At the r2SCAN meta-GGA level, I in Cu shows a stacking-fault energy of the pure metal of 51.1 mJ/m² and a volume added per dissolved atom of 16.4 Å³.